* Ca₂Mg₆Zn (C2/m): DFT-r2SCAN PDOS(EF) of calcium 3d orbitals per eV per atom of Ca 0.69, PDOS(EF) of zinc 3d orbitals per eV per atom of Zn 0.004